crystal, symmetry, functional, g(E_F) [per eV per atom]
CaSnRuO6, "P-31c, No. 163", r²SCAN, 0.45